compound; space group; theory; longitudinal wave velocity of the polycrystalline aggregate [km/s]; polycrystalline transverse sound velocity [km/s]; Debye temperature from elastic wave velocities [K]
NiCuTe; F-43m; PET-OMat-S (machine-learned potential); 3.934; 1.469; 193.4
SnTa; P2_13; PET-OMAD-S (machine-learned potential); 3.870; 1.511; 189.4
Mo2N2TiZr; Pm; PBEsol; 7.355; 4.034; 574.9
AlGaTe3; Cc; PBEsol; 3.102; 1.819; 191.2